| Crystal | Symmetry | Case | Theory | Result |
|---|---|---|---|---|
| MgCuAl | Fmmm | - | r²SCAN | nearest neighbours (Cu–Cu) 2.47 Å; nearest neighbours (Cu–Al) 2.56 Å; nearest neighbours (Mg–Cu) 2.68 Å |
| D03 LaMg₃(110) on cubic VN(100) | - | - | r²SCAN+rVV10 | work of separation 1.96 J/m²; shortest distance across 2.11 Å; contact potential -0.05 eV |
| KCoIrS₃ | P2₁/m | - | r²SCAN | energy above hull 19 meV/atom; cohesive energy 4.33 eV/atom; density 5.27 g/cm³; formation energy with spin-orbit coupling -0.738 eV/atom |
| CsTaB2O6 | Pmn21 | holes | r²SCAN + SOC | Seebeck coefficient at 900 K (doping 1e+18 per cm³) 822 μV/K; Seebeck coefficient at 900 K (doping 1e+19 per cm³) 624 μV/K; Seebeck coefficient at 900 K (doping 1e+20 per cm³) 425 μV/K; Seebeck coefficient at 900 K (doping 1e+21 per cm³) 225 μV/K |